Simulation summary

Ag2BeSe2SiTe2 in C2 by r2SCAN -> cell volume V (16 atoms) 402.1 Å³